[r2SCAN with HSE06 band edges] Al1 B3 Ba3 O9 in R-3, vacant boron site: E(2+/1+) - E_VBM = 0.68 eV, E_CBM - E(2+/1+) = 5.67 eV, E(1+/0) - E_VBM = 1.77 eV, donor ionization energy (1+/0) = 4.57 eV, acceptor ionization energy (0/1-) = 1.86 eV, E_CBM - E(0/1-) = 4.48 eV
[r2SCAN+rVV10 with HSE06 band edges] CsSCN in Pnma, F on S's site: E_ZPL (electron capture, initial charge 0) = 3.38 eV, E_rel (e⁻ capture at q = 0) = 2.23 eV, average phonon energy ⟨ħω⟩ for electron trapping at a defect of charge 0 = 50 meV, configuration-coordinate crossing-point barrier for electron capture by the 0 charge state = 0.15 eV, emission maximum assuming radiative electron capture by a center of charge 0 = 1.15 eV, full width at half maximum of the emission band at room temperature for electron capture at charge 0 = 0.91 eV